Calculated properties

Calculations on RhCe2Si3 (P6/mmm, No. 191) with r2SCAN yield a total spin moment of 1.72 μB per formula unit.
With r2SCAN, we obtain for NbTaNa2O6 (R3, No. 146) a total spin moment of 0.00 μB per formula unit.
With HSE06, we obtain for Al2GaN3 (Cmc2_1, No. 36) a total spin moment of 0.00 μB per formula unit.
Calculations on CdO2H2 (Pmn2_1, No. 31) with r²SCAN+D3 yield a total spin moment of 0.00 μB per formula unit.
Calculations on AgV2La (Cmmm, No. 65) with r2SCAN yield a total spin moment of 0.00 μB per formula unit.
Calculations on WScO4 (Cmmm, No. 65) with r²SCAN+U yield a total spin moment of 0.00 μB per formula unit.
Calculations on LiFeO6Cl (P312) with PBEsol (remark: another spin order may be lower) yield a total spin moment of 2.00 μB per formula unit.
Calculations on GdMgPt (P-62m) with r2SCAN yield a total spin moment of 7.6 μB per formula unit.
Calculations on ZrAuGa (F-43m) with r2SCAN yield a total spin moment of 0.00 μB per formula unit.
With r²SCAN+rVV10, we obtain for Ti2Cd3O7 (Cmc2_1, No. 36) a total spin moment of 0.00 μB per formula unit.
Calculations on BiCu (Pmma, No. 51) with optB86b-vdW yield a total spin moment of 0.00 μB per formula unit.
With r2SCAN, we obtain for Mg23Y6H (Fm-3m, No. 225) a total spin moment of 0.00 μB per formula unit.